Computed values

Task: estimate the DFT (r2SCAN) result for ordered lithium ferrite (Fe$_5$LiO$_8$).
Answer: magnitude of the magnetoelastic coupling constant b (r2SCAN) 1.10 MJ/m³